[r2SCAN+rVV10 with HSE06 band edges] PtTeS/WSeTe vdW heterojunction (remark: unreliable, as it has next to no gap; this method failed a lab check: barrier for holes): hole barrier from the lower sheet into the upper = 1.316 eV
[r2SCAN+rVV10 with HSE06 band edges] BiITe/PtSeS vdW heterojunction (remark: this method failed a lab check: barrier for holes): hole barrier from the lower sheet into the upper = -0.800 eV
[r2SCAN+rVV10 with HSE06 band edges] BiITe/PtTeS vdW heterojunction (remark: this method failed a lab check: barrier for holes): hole barrier from the lower sheet into the upper = -0.465 eV
[r2SCAN+rVV10 with HSE06 band edges] ZnPS3/WSe2 vdW heterojunction (remark: this method failed a lab check: barrier for holes): hole barrier from the lower sheet into the upper = 1.530 eV